DFT (PBE) gives orthorhombic SnZrS4 (space group Imma, No. 74) a unit-cell volume of 587.3 Å³ and a number of atoms in the cell of 24.
DFT-LDA predicts that KAsTe2 (space group R3m) has a unit-cell volume (hexagonal axes, Z = 3) of 360.1 Å³.
revTPSS predicts that orthorhombic Fe5B2 (space group Cmmm, No. 65) has a unit-cell volume (14 atoms) of 130.2 Å³ and a volume per atom of 9.300 Å³.
DFT (PBEsol) gives trigonal Ti4V2C3N3 (space group P3m1, No. 156) a unit-cell volume (12 atoms) of 114.4 Å³.
DFT (r2SCAN) gives hexagonal ordered LuCl1.5I1.5 (space group P-6, No. 174) a unit-cell volume (8 atoms) of 287.6 Å³ and a volume per atom of 35.95 Å³.
MACE-MPA-0 (machine-learned potential) gives LaYTa2O8 (space group P2) a unit-cell volume of 161.3 Å³, a number of atoms in the cell of 12 and a volume per atom of 13.44 Å³.
r2SCAN+rVV10 gives monoclinic InNaAs (space group C2/m, No. 12) a unit-cell volume of 317.5 Å³ and a number of formula units Z of 4.
DFT (r2SCAN) gives trigonal NbLiSeS (space group P-3m1, No. 164) a unit-cell volume (Z = 2) of 136.2 Å³.
DFT (r2SCAN) predicts that orthorhombic InNi3Ca3 (space group Cmcm, No. 63) has a unit-cell volume of 590.5 Å³ and a number of atoms in the cell of 28.
PET-OMAD-S (machine-learned potential) gives monoclinic TaNa3Se3S (space group Cm, No. 8) a unit-cell volume of 491.1 Å³ and a number of atoms in the cell of 16.
r2SCAN+U gives orthorhombic vanadium(IV) oxybromide (space group Ama2, No. 40) a unit-cell volume of 360.6 Å³ and a number of formula units Z of 4.
DFT (PBEsol) gives Mg2CoZn3 (space group R-3m) a unit-cell volume (hexagonal axes, 18 atoms) of 264.4 Å³.
DFT (r2SCAN) gives ZrCuSi2 (space group P4/nmm) a unit-cell volume of 123.8 Å³ and a number of formula units Z of 2.
hybrid DFT (HSE06) predicts that tetragonal GaMg2CuS4 (space group I-42m, No. 121) has a unit-cell volume of 333.3 Å³ and a number of atoms in the cell of 16.
PET-MAD-S 1.6 (machine-learned potential) predicts that cubic SnCaF6 (space group Fm-3m, No. 225) has a unit-cell volume of 599.7 Å³ and a number of formula units Z of 4.
PET-OMat-S (machine-learned potential) predicts that tetragonal RbTlH2 (space group P4/mmm, No. 123) has a unit-cell volume of 85.21 Å³, a number of formula units Z of 1 and a volume per atom of 21.30 Å³.
DFT (PBEsol) predicts that zinc-blende Si0.5Ge0.5 (space group F-43m, No. 216) has a unit-cell volume of 171.9 Å³, a number of atoms in the cell of 8 and a volume per atom of 21.48 Å³.
DFT (PBEsol) predicts that monoclinic Au6PdCr (space group C2/m, No. 12) has a unit-cell volume of 261.3 Å³, a number of atoms in the cell of 16 and a volume per atom of 16.33 Å³.
DFT (r2SCAN) predicts that TaTiCo3Cu (space group R3m) (remark: doubtful: the cells may be in different spin or electronic states, so their differences needn't come from the stated change) has a unit-cell volume (hexagonal axes) of 222.5 Å³, a number of atoms in the cell of 18 and a volume per atom of 12.36 Å³.
DFT (r2SCAN) predicts that tetragonal Cd4BaLi2 (space group I4/mmm, No. 139) has a unit-cell volume of 345.1 Å³ and a number of formula units Z of 2.
DFT (r2SCAN) predicts that cubic MnMo (space group Pm-3m, No. 221) has a unit-cell volume of 28.42 Å³ and a number of atoms in the cell of 2.
revPBE gives KIn(TeO3)2 (space group Pnma) a unit-cell volume of 743.2 Å³ and a number of atoms in the cell of 40.
DFT (r2SCAN) gives cubic Zn2AgPt (space group Fm-3m, No. 225) a unit-cell volume (Z = 4) of 236.1 Å³ and a volume per atom of 14.76 Å³.
r2SCAN+rVV10 gives trigonal GaCoS3 (space group P-3m1, No. 164) a unit-cell volume (Z = 2) of 176.5 Å³.